BaRh4Al4 [P4/nmm]; r2SCAN+rVV10; unit cell volume (Z = 2) 309.8 Å³; volume per atom 17.21 Å³
ZrAgAl2 [P4/mmm]; DFT (PBEsol); unit cell volume 69.21 Å³; number of atoms in the cell 4; volume per atom 17.30 Å³
AlSb [F-43m]; RPBE+D3; unit cell volume 237.4 Å³; number of formula units Z 4; volume per atom 29.67 Å³
AlB2-type HfB2 [P6/mmm]; r2SCAN meta-GGA; unit cell volume 29.64 Å³; number of atoms in the cell 3
Sr2Ag2Zn [C2/m]; MACE-MPA-0 (machine-learned potential); unit cell volume (Z = 2) 279.2 Å³
ordered AlP0.5As0.5 [P-4m2]; DFT (PBEsol); unit cell volume (4 atoms) 86.81 Å³
MnFe4 [Fmmm]; DFT (PBEsol); unit cell volume 215.5 Å³; number of formula units Z 4
RuAsSe [P2_1/c]; r2SCAN meta-GGA; unit cell volume (Z = 4) 211.9 Å³
VIr3Al2 [P4/mmm]; r2SCAN meta-GGA; unit cell volume 81.36 Å³; number of formula units Z 1; volume per atom 13.56 Å³
Hg3ZnSTe3 [R3m]; Stillinger-Weber (force field); unit cell volume (hexagonal axes) 719.2 Å³; number of formula units Z 3; volume per atom 29.97 Å³
IrCuAl2 [P4/mmm]; DFT (PBEsol); unit cell volume (4 atoms) 52.57 Å³
Sr2HfZrO6 [I4/m]; r2SCAN+D3(BJ)-ATM; unit cell volume 274.2 Å³; number of atoms in the cell 20